Computed values

At the DFT (r2SCAN) level, Ca2LaAu3 (space group Cmmm) shows a total magnetic moment of 0.00 μB/formula unit.

According to hybrid DFT (HSE06), tetragonal FeNi2ZnN (space group P4/mmm) (remark: doubtful: the cells may be in different spin or electronic states, so their differences needn't come from the stated change; other calculations of this phase find no net moment) has a total magnetic moment of 2.75 μB/formula unit.

According to DFT (r2SCAN), orthorhombic InWO4 (space group Cmmm) (remark: the magnetic order is undecided) has a total magnetic moment of 1.00 μB/formula unit.

At the DFT (r2SCAN) level, monoclinic Na3LiNiSn4O12 (space group P2/m) shows a total magnetic moment of 0.00 μB/formula unit.

At the DFT (r2SCAN) level, cadmium metagermanate perovskite (space group Pnma) shows a total magnetic moment of 0.00 μB/formula unit.

At the DFT (r2SCAN) level, orthorhombic LiCo2VS4 (space group Fmm2) shows a total magnetic moment of 0.00 μB/formula unit.

At the TPSS level, Co2AlSi (space group Fm-3m) shows a total magnetic moment of 1.17 μB/formula unit.

According to r2SCAN+rVV10, trigonal BaLa11 (space group P-3m1) (remark: the magnetic order is undecided) has a total magnetic moment of 0.08 μB/formula unit.

At the r2SCAN+rVV10 level, trigonal KY2Zr3N6 (space group P-3m1) shows a total magnetic moment of 0.00 μB/formula unit.

At the DFT (r2SCAN) level, Z-phase CrTaN (space group P4/nmm) shows a total magnetic moment of 0.00 μB/formula unit.

At the DFT-PBEsol level, Sr2Co3O5 (space group Immm) (remark: another spin order may be lower) shows a total magnetic moment of 7.05 μB/formula unit.

At the r2SCAN+rVV10 level, hexagonal TaW2As3 (space group P-6m2) shows a total magnetic moment of 0.00 μB/formula unit.

According to DFT (r2SCAN), orthorhombic CuMnHfSe4 (space group Imma) has a total magnetic moment of 4.00 μB/formula unit.

At the DFT (r2SCAN) level, tetragonal TiPt2Zn (space group P4/mmm) shows a total magnetic moment of 0.00 μB/formula unit.

According to DFT (r2SCAN), Ti2CN (space group P4/mmm) has a total magnetic moment of 0.00 μB/formula unit.

According to r2SCAN+U, triclinic FeTi5(PO4)6 (space group P1) has a total magnetic moment of 0.00 μB/formula unit.

At the r2SCAN+rVV10 level, BeCdGe2As4 (space group I-4) shows a total magnetic moment of 0.00 μB/formula unit.

At the hybrid DFT (HSE06) level, orthorhombic Hf2TiIrO8 (space group Cmm2) (remark: another spin order may be lower) shows a total magnetic moment of 1.00 μB/formula unit.

At the DFT (r2SCAN) level, antifluorite diberyllium boride shows a total magnetic moment of 0.00 μB/formula unit.

According to LDA+U, hexagonal Y3NiAlS7 (space group P63) (remark: not the ground state; doubtful) has a total magnetic moment of 2.00 μB/formula unit.

According to DFT (r2SCAN), orthorhombic GaGe3N5 (space group Pna21) has a total magnetic moment of 0.00 μB/formula unit.

According to DFT (r2SCAN), triclinic K9HC13O(OH)8 (space group P-1) has a total magnetic moment of 0.00 μB/formula unit.

At the r2SCAN+U level, monoclinic Ni3MoO6 (space group P21/c) shows a total magnetic moment of 0.00 μB/formula unit.

According to optPBE-vdW, tetragonal Mn2IrCo2PdAl2 (space group P4mm) (remark: another spin order may be lower) has a total magnetic moment of 9.22 μB/formula unit.